[r2SCAN] Ta10Ga6C in P-31m: avg. Bader charge (Ta) = 0.85 e, avg. Bader charge (Ga) = -1.07 e, avg. Bader charge (C) = -2.02 e
[r2SCAN] Mg4ZnSn in R-3m: avg. Bader charge (Mg) = 1.42 e, avg. Bader charge (Zn) = -2.82 e, avg. Bader charge (Sn) = -2.85 e
[r2SCAN] Ag7Hf6F31 in R-3: avg. Bader charge (Ag) = 0.83 e, avg. Bader charge (Hf) = 2.95 e, avg. Bader charge (F) = -0.76 e
[r2SCAN] MnZn3Ga in C2/c: avg. Bader charge (Mn) = 0.37 e, avg. Bader charge (Zn) = -0.05 e, avg. Bader charge (Ga) = -0.24 e
[r2SCAN] NdIr2Si2 in P4/nmm: avg. Bader charge (Nd) = 1.66 e, avg. Bader charge (Ir) = -1.80 e, avg. Bader charge (Si) = 0.96 e
[r2SCAN] Cu2BeGeSe4 in I-42m: avg. Bader charge (Cu) = 0.42 e, avg. Bader charge (Be) = 1.63 e, avg. Bader charge (Ge) = 0.97 e, avg. Bader charge (Se) = -0.86 e
[r2SCAN] LaCrAsO in P4/nmm: avg. Bader charge (La) = 2.00 e, avg. Bader charge (Cr) = 0.75 e, avg. Bader charge (As) = -1.40 e, avg. Bader charge (O) = -1.35 e
[r2SCAN] CeSmN2 in R-3m: avg. Bader charge (Ce) = 1.82 e, avg. Bader charge (Sm) = 1.78 e, avg. Bader charge (N) = -1.80 e
[r2SCAN] Sc3Pd2Au3 in P-62m: avg. Bader charge (Sc) = 1.67 e, avg. Bader charge (Pd) = -1.16 e, avg. Bader charge (Au) = -0.90 e
[r2SCAN] Fe13Si2 in P-1: avg. Bader charge (Fe) = 0.05 e, avg. Bader charge (Si) = -0.31 e
[r2SCAN] ordered Mg0.5Zn0.5Ga7 in Cmmm: avg. Bader charge (Mg) = 1.56 e, avg. Bader charge (Zn) = 0.10 e, avg. Bader charge (Ga) = -0.12 e
[r²SCAN+rVV10] TlCuHgBr4 in P21/m: avg. Bader charge (Tl) = 0.73 e, avg. Bader charge (Cu) = 0.59 e, avg. Bader charge (Hg) = 0.65 e, avg. Bader charge (Br) = -0.49 e